DFT results

[DFT-r2SCAN] bixbyite In2O3 in Ia-3, W on In's site next to Zr on In's site: (3+/4+) thermodynamic transition level above the valence band edge = 1.49 eV
[DFT-HSE06] GaAlP2 in I-42d, P on Ga's site: (+/2+) thermodynamic transition level above the valence band edge = 1.16 eV, (+/2+) thermodynamic transition level below the conduction band edge = 1.13 eV, (0/+) thermodynamic transition level above the valence band edge = 1.54 eV, (0/+) thermodynamic transition level below the conduction band edge = 0.75 eV, (−/0) thermodynamic transition level above the valence band edge = 2.05 eV, (−/0) thermodynamic transition level below the conduction band edge = 0.23 eV
[r2SCAN with HSE06 band edges] NaVO2F2 in P2_1, no. 4, Si_V: (−/0) thermodynamic transition level above the valence band edge = 2.73 eV, (−/0) thermodynamic transition level below the conduction band edge = 1.13 eV
[r2SCAN with HSE06 band edges] Zn2GaO2N in Cmc21, C on O's site (remark: further charges may be stable): (−/0) thermodynamic transition level above the valence band edge = 1.98 eV, (−/0) thermodynamic transition level below the conduction band edge = 0.66 eV
[r2SCAN+rVV10 with HSE06 band edges] Cu2GaAlTe4 in I-4, no. 82, Si_Ga: (0/+) thermodynamic transition level above the valence band edge = 1.12 eV, (0/+) thermodynamic transition level below the conduction band edge = 0.47 eV, (−/0) thermodynamic transition level above the valence band edge = 1.13 eV, (−/0) thermodynamic transition level below the conduction band edge = 0.45 eV
[DFT-HSE06] ErCuS2 in Pnma, no. 62, Cl_S, direct coordinates 0.3 0.25 0.26, Wyckoff symbol 4c (remark: further charges may be stable; 4f levels left out): (−/+) thermodynamic transition level above the valence band edge = 2.58 eV, (−/+) thermodynamic transition level below the conduction band edge = 0.07 eV
[DD-RSH-CAM] SiSe2 in P21/c, Al on Si's site, site 4e at 0.16 0.15 0.28 (remark: further charges may be stable): (−/0) thermodynamic transition level above the valence band edge = 0.87 eV, (−/0) thermodynamic transition level below the conduction band edge = 2.90 eV
[DFT-HSE06] Nb3TeI7 in P3m1, no. 156, F_I, Wyckoff 3d, x = 0.83, y = 0.17, z = 0.74: (0/+) thermodynamic transition level above the valence band edge = 0.20 eV, (0/+) thermodynamic transition level below the conduction band edge = 0.96 eV
[DD-RSH-CAM] Ag2Al2TeS3 in C2, Te vacancy: (0/2+) thermodynamic transition level above the valence band edge = 1.48 eV, (0/2+) thermodynamic transition level below the conduction band edge = 1.63 eV, (−/0) thermodynamic transition level above the valence band edge = 2.21 eV, (−/0) thermodynamic transition level below the conduction band edge = 0.90 eV, (2−/−) thermodynamic transition level above the valence band edge = 2.72 eV, (2−/−) thermodynamic transition level below the conduction band edge = 0.38 eV
[r2SCAN+rVV10 with HSE06 band edges] fibrous red P in P-1, no. 2, C_P, atomic position 2i: 0.04, 0.1, 0.35: (−/0) thermodynamic transition level above the valence band edge = 1.04 eV, (−/0) thermodynamic transition level below the conduction band edge = 1.30 eV
[DFT-HSE06] Ba3SrO4 in Cmmm, no. 65, vanadium dopant on a strontium site (remark: further charges may be stable): (2+/3+) thermodynamic transition level above the valence band edge = 1.76 eV, (2+/3+) thermodynamic transition level below the conduction band edge = 1.64 eV, (0/2+) thermodynamic transition level above the valence band edge = 2.78 eV, (0/2+) thermodynamic transition level below the conduction band edge = 0.62 eV
[DFT-HSE06] BaCu2GeSe4 in P3_121, no. 152, N_Se, direct coordinates 0.11 0.77 0.5, Wyckoff symbol 6c: (−/0) thermodynamic transition level above the valence band edge = 0.32 eV, (−/0) thermodynamic transition level below the conduction band edge = 1.35 eV
[DFT-HSE06] amorphous Al2HfO5, electrons trapped by the film itself, mean across sites (remark: this method failed its lab check; a learned potential made the glass): (−/0) thermodynamic transition level above the valence band edge = 5.22 eV, (−/0) thermodynamic transition level below the conduction band edge = 0.51 eV, (2−/−) thermodynamic transition level above the valence band edge = 5.24 eV, (2−/−) thermodynamic transition level below the conduction band edge = 0.49 eV, (2−/0) thermodynamic transition level above the valence band edge = 5.23 eV, (2−/0) thermodynamic transition level below the conduction band edge = 0.50 eV
[PBE0] monoclinic HfO2 in P2_1/c, no. 14, nearest-neighbor Sn_Hf–Sn_Hf pair: (0/+) thermodynamic transition level above the valence band edge = 0.58 eV, (2−/0) thermodynamic transition level above the valence band edge = 4.85 eV
[r2SCAN with HSE06 band edges] AlSnSbO6 in P-31c, Dy replacing Sn (remark: further charges may be stable; 4f levels left out): (−/0) thermodynamic transition level above the valence band edge = 1.18 eV, (−/0) thermodynamic transition level below the conduction band edge = 2.39 eV
[r2SCAN with HSE06 band edges] normal spinel Mg2TiO4, Ti_Mg (remark: further charges may be stable): (+/2+) thermodynamic transition level above the valence band edge = 3.58 eV, (+/2+) thermodynamic transition level below the conduction band edge = 2.72 eV, (0/+) thermodynamic transition level above the valence band edge = 4.87 eV, (0/+) thermodynamic transition level below the conduction band edge = 1.43 eV